Simulation summary

CuK₂NbO₄ [P-6m2] / PBEsol / unit cell volume 122.8 Å³ / number of formula units Z 1 / volume per atom 15.35 Å³
Al₂Au₁₀Ba [Fmmm] / r²SCAN / volume of the unit cell (52 atoms) 1009 Å³
BrCaHO [P6₃mc] / PET-OMAD-S (machine-learned potential) / cell volume 134.5 Å³ / number of formula units Z 2
Ca₆HfS₆Se₂ [Fm-3m] / TPSS / unit cell volume (Z = 4) 1509 Å³ / volume per atom 25.14 Å³
TaIr2Ga [P4/mmm] / BEEF-vdW / cell volume V (Z = 1) 60.97 Å³
Pt₃Se [Cmcm] / PET-OMAD-S (machine-learned potential) / unit-cell volume 258.6 Å³ / number of atoms in the cell 16
H₆IrLiSc [F-43m] / r²SCAN / cell volume V (36 atoms) 293.4 Å³
Ni₅Ti [Cmmm] / BLYP / unit cell volume 144.1 Å³ / number of formula units Z 2 / volume per atom 12.01 Å³
O₄TeZn [P2/c] / HISS / unit cell volume 131.6 Å³ / number of formula units Z 2
HfZrSe4 [P-4m2] / r²SCAN / unit cell volume 143.5 Å³ / number of formula units Z 1
Be2Mg2Se3Te [R3m] / LDA / unit cell volume (hexagonal axes, 24 atoms) 532.7 Å³
Ge₂Sb₂Ti₅ [Cmce] / r²SCAN / unit cell volume (36 atoms) 648.4 Å³
AgZr₂ [I4/mmm] / PBE / cell volume V (Z = 2) 128.9 Å³
InMg₂Zr [C2/m] / SevenNet-0 (machine-learned potential) / unit cell volume (Z = 2) 174.6 Å³
SrFe₂As₂ (Sr-122) [I4/mmm] / PBE (remark: doubtful) / unit cell volume (Z = 2) 184.0 Å³
Sr2AsF [R-3m] / HSE06 / unit cell volume (hexagonal axes) 316.3 Å³ / number of atoms in the cell 12
NaO₁₀Te₄Y [P4₂/nbc] / vdW-DF2 / unit cell volume 1169 Å³ / number of atoms in the cell 64
SiS₂ (silicon disulfide) [Pa-3] / PBE+D3(BJ) / volume of the conventional unit cell 184.0 Å³ / number of formula units Z 4
CsCl-type ruthenium aluminide / r²SCAN / volume of the unit cell (Z = 1) 26.60 Å³
InAl4AsSb4 [R3m] / r²SCAN / unit cell volume (hexagonal axes) 875.3 Å³ / number of atoms in the cell 30 / volume per atom 29.18 Å³
Li₃NaS₄Sr₂ [P4/nmm] / r²SCAN+rVV10 / unit cell volume 416.2 Å³ / number of formula units Z 2
Al₂Ni₈O₁₁ [P-3m1] / r²SCAN+U / cell volume V (Z = 1) 201.0 Å³ / volume per atom 9.570 Å³
In2GaSbAs2 [Imm2] / PET-OMat-S (machine-learned potential) / unit cell volume 356.2 Å³ / number of formula units Z 2 / volume per atom 29.69 Å³
Na3LiRu2O6 [C2/m] / r²SCAN+rVV10 / volume of the unit cell 249.1 Å³ / number of formula units Z 2 / volume per atom 10.38 Å³